Computed values

- Al₄Rh₂Ru₄TiTa (space group I4mm): MACE-MPA-0 (machine-learned potential) cell volume (24 atoms) 341.1 Å³, volume per atom 14.21 Å³
- Zn₂CdSSe₂ (space group I4̄m2): hybrid DFT (HSE06) cell volume (Z = 2) 285.7 Å³
- spinel CdCr2S4 (space group Fd-3m): vdW-DF-cx volume of the unit cell (56 atoms) 1060 Å³
- CuRuHfMg (space group F4̄3m): DFT (r2SCAN) unit-cell volume (Z = 4) 253.3 Å³
- GaInSSe (space group R3m): rev-vdW-DF2 unit cell volume (hexagonal axes) 613.9 Å³, number of atoms in the cell 24, volume per atom 25.58 Å³
- cesium tetrafluoromanganate(II) (space group I4/mmm): HISS (remark: not the ground state) cell volume V 277.7 Å³, number of formula units Z 2
- In₄N₃P (space group P3m1): PBE+D3 conventional cell volume (Z = 1) 143.1 Å³
- potassium hexachloropalladate(IV) (space group Fm3̄m): PET-OMat-S+D3(BJ) (machine-learned potential) volume of the conventional unit cell (Z = 4) 906.6 Å³
- Al₃CuMg₃Si₂ (space group P6̄2m): DFT (r2SCAN) conventional cell volume (9 atoms) 151.2 Å³
- lithium hydride (space group Fm3̄m): PBEsol+D3(BJ) unit cell volume 58.27 Å³, number of formula units Z 4
- WVSi₂ (space group Pmn2₁): DFT (r2SCAN) cell volume 215.8 Å³, number of formula units Z 4
- TlKSe (space group P4/nmm): hybrid DFT (HSE06) volume of the conventional unit cell (Z = 2) 208.2 Å³
- CdAgRhH6 (space group F-43m): MS2 unit cell volume 317.7 Å³, number of atoms in the cell 36, volume per atom 8.824 Å³
- cubic PbHfO3 (space group Pm-3m): SevenNet-l3i5 (machine-learned potential) cell volume 71.77 Å³, number of formula units Z 1, volume per atom 14.35 Å³
- Ru₂ThBa₃O₉ (space group C2/c): DFT (r2SCAN) volume of the conventional unit cell (60 atoms) 910.2 Å³
- Rb3Na2AuSb2 (space group R-3m): r2SCAN+D4 unit cell volume (hexagonal axes, Z = 3) 815.1 Å³, volume per atom 33.96 Å³
- KBOC (space group R3m): DFT (r2SCAN) cell volume V (hexagonal axes, 60 atoms) 778.8 Å³
- In₂AgLa (space group R3m): DFT-PBEsol cell volume V (hexagonal axes, 12 atoms) 289.9 Å³
- MgSn2F6 (space group P21/c): DFT (r2SCAN) volume of the unit cell 334.8 Å³, number of formula units Z 2
- AlAsO4 (space group F-43m): DFT-PBEsol (remark: doubtful: two programs disagree under PBEsol) cell volume V (Z = 4) 486.5 Å³, volume per atom 20.27 Å³
- WTiO₅ (space group Amm2): DFT-PBEsol cell volume (Z = 2) 181.1 Å³, volume per atom 12.94 Å³
- InGaSb2 (space group I-42d): DFT (r2SCAN) cell volume (16 atoms) 510.1 Å³
- Sr2BaAl (space group P4mm): HISS cell volume V (4 atoms) 184.1 Å³
- Cu₄Zr₃Si₂ (space group P6̄2m): DFT-PBE volume of the conventional unit cell 140.8 Å³, number of formula units Z 1
- Al₂GaP₃ (space group I4̄m2): PET-MAD-S 1.6 (machine-learned potential) cell volume (12 atoms) 245.2 Å³
- Co3Ni3Si2 (space group R3m): DFT (r2SCAN) volume of the conventional unit cell (hexagonal axes, Z = 3) 255.4 Å³
- K₄Cd₄As₂BiSb (space group I4mm): r2SCAN+SOC cell volume (24 atoms) 726.1 Å³, volume per atom 30.25 Å³
- NbCo6Ag5 (space group Cmmm): DFT (r2SCAN) (remark: doubtful) cell volume 347.0 Å³, number of formula units Z 2, volume per atom 14.46 Å³
- Cu₂LaLi₂Si₂ (space group R3̄m): DFT (r2SCAN) unit-cell volume (hexagonal axes, Z = 3) 364.6 Å³, volume per atom 17.36 Å³
- CdSn₃O₄ (space group Amm2): vdW-DF3-opt2 cell volume 277.9 Å³, number of formula units Z 2
- AgRu₈ (space group I4/mmm): PET-OMat-S (machine-learned potential) volume of the conventional unit cell (Z = 2) 264.1 Å³
- Tb4ZrAl15 (space group R-3m): DFT (r2SCAN) volume of the conventional unit cell (hexagonal axes) 1125 Å³, number of atoms in the cell 60, volume per atom 18.75 Å³